Simulation summary

PBEsol predicts that Ti<sub>6</sub>In<sub>2</sub>O [Fm-3m] has a lowest zone-center optical phonon frequency (negative if imaginary) of 116.4 cm^-1, a directionally averaged linear coefficient of thermal expansion (CTE) at room temperature of 8.346 10⁻⁶/K, a macroscopic Grüneisen parameter at room temperature of 1.460, a C<sub>p</sub> at room temperature of 203.94 J/(mol K) and a standard entropy at 298.15 K of 239.76 J/(mol K).
r2SCAN+rVV10 gives La<sub>4</sub>IrTeSe<sub>2</sub> [P2/m] an energy above the hull (EAH) of 53 meV/atom, an E<sub>coh</sub> per atom of 5.80 eV per atom, a total DOS at the Fermi energy of 0.63 per eV per atom, a γ<sub>bare</sub> of 11.84 mJ/(mol K²), a density of 7.23 g/cm³ and a spin-orbit-corrected formation energy per atom of -1.737 eV per atom.
PBEsol+DMFT predicts that Cr<sub>4</sub>Al<sub>11</sub> [P-1] has a γ of 89.10 mJ/(mol K²).
r2SCAN predicts that Ti [P6<sub>3</sub>/mmc] has an energy above the hull (EAH) of 68 meV/atom, an E<sub>coh</sub> per atom of 4.62 eV per atom, a total DOS at the Fermi energy of 1.21 per eV per atom, a γ<sub>bare</sub> of 2.85 mJ/(mol K²) and a density of 4.56 g/cm³. Experiment gives Ti (hcp, P63/mmc) a cohesive energy of 468.92 kJ/mol. Experiment gives Ti (phase not stated) a Sommerfeld coefficient of 3.35 mJ/(mol K²) (1.8 to 4.2 K, low-temperature calorimetry). Experiment gives Ti (α, hexagonal, P63/mmc) a density of 4.5 g/cm³.
r2SCAN gives Cr5NiIr6 [Immm] an energy above the hull (EAH) of 14 meV/atom, an E<sub>coh</sub> per atom of 5.62 eV per atom, a total DOS at the Fermi energy of 0.80 per eV per atom, a γ<sub>bare</sub> of 22.7 mJ/(mol K²), a density of 15.22 g/cm³ and a spin-orbit-corrected formation energy per atom of -0.218 eV per atom.
r2SCAN predicts that Ag<sub>5</sub>Zn<sub>2</sub>Ga<sub>5</sub> [C2/m] has an energy above the hull (EAH) of 79 meV/atom, an E<sub>coh</sub> per atom of 2.57 eV per atom, a total DOS at the Fermi energy of 0.27 per eV per atom, a γ<sub>bare</sub> of 7.6 mJ/(mol K²) and a density of 8.05 g/cm³.
PBEsol+DMFT gives ZrVS4 [Pc] a γ of 48.888 mJ/(mol K²).
r2SCAN predicts that La2Rh5Zn12 [R-3m] has an energy above the hull (EAH) of 94 meV/atom, an E<sub>coh</sub> per atom of 3.20 eV per atom, a total DOS at the Fermi energy of 0.45 per eV per atom, a γ<sub>bare</sub> of 20.1 mJ/(mol K²) and a density of 8.47 g/cm³.